{"compound": "ordered ReS1.5Te0.5", "space_group": "P3m1, trigonal", "method": "PBE+D3(BJ)", "unit-cell volume (6 atoms) [Å³]": 111.9}
{"compound": "MnAl", "space_group": "Pm-3m", "method": "HSE06", "unit-cell volume (2 atoms) [Å³]": 29.83}
{"compound": "ordered Al0.25Ga0.75Te0.75Se0.25", "space_group": "Cm, monoclinic", "method": "rev-vdW-DF2", "unit-cell volume [Å³]": 468.9, "number of atoms in the cell": 16}
{"compound": "YCr2GeSi", "space_group": "I4mm", "method": "PET-OMat-S (machine-learned potential)", "remark": "not the ground state", "unit-cell volume [Å³]": 164.9, "number of atoms in the cell": 10}
{"compound": "ordered In0.5Ga0.5Sb", "space_group": "Cm, monoclinic", "method": "GGA-PBEsol", "unit-cell volume (24 atoms) [Å³]": 756.1}
{"compound": "K2NaN9", "space_group": "C2/m", "method": "GGA-PBEsol", "unit-cell volume [Å³]": 433.6, "number of atoms in the cell": 24}
{"compound": "FeThF6", "space_group": "P-1, triclinic", "method": "r2SCAN+U", "unit-cell volume (8 atoms) [Å³]": 129.5}
{"compound": "InTe", "space_group": "Pm-3m", "method": "LDA", "unit-cell volume [Å³]": 53.27, "number of formula units Z": 1}
{"compound": "BiS2", "space_group": "P6_3/mmc, hexagonal", "method": "PBE+D3(BJ)", "unit-cell volume (6 atoms) [Å³]": 142.1}
{"compound": "Sr2GdOsO6", "space_group": "C2/m, monoclinic", "method": "r²SCAN", "unit-cell volume (20 atoms) [Å³]": 282.2, "volume per atom [Å³]": 14.11}
{"compound": "FrRuF6", "space_group": "R-3, rhombohedral", "method": "GGA-PBEsol", "unit-cell volume (hexagonal axes, 24 atoms) [Å³]": 456.7}
{"compound": "Sc4InAlN6", "space_group": "C2/m, monoclinic", "method": "PET-OMat-S (machine-learned potential)", "unit-cell volume [Å³]": 271.1, "number of formula units Z": 2}
{"compound": "La3SiI5", "space_group": "P-1, triclinic", "method": "r²SCAN", "unit-cell volume [Å³]": 766.5, "number of formula units Z": 2}
{"compound": "NaMgHBr2", "space_group": "Pmmm, orthorhombic", "method": "GGA-PBEsol", "unit-cell volume (Z = 1) [Å³]": 103.9}
{"compound": "YPtSn", "space_group": "F-43m", "method": "LDA", "unit-cell volume [Å³]": 276.1, "number of atoms in the cell": 12}
{"compound": "BaPd2Bi2", "space_group": "P4/mmm, tetragonal", "method": "r²SCAN", "unit-cell volume [Å³]": 139.0, "number of atoms in the cell": 5, "volume per atom [Å³]": 27.80}